{"compound": "Sn2HfSiO8", "space_group": "R3m", "method": "DFT-PBEsol", "hole effective mass (harmonic mean over directions) [m_e]": 3.163}
{"compound": "rhombohedral TlGaSeTe", "space_group": "R3m", "system": "2D sheet, 2-layer", "method": "MACE-MPA-0+D3(BJ) (machine-learned potential)", "energy of cleavage [J m⁻²]": 0.39}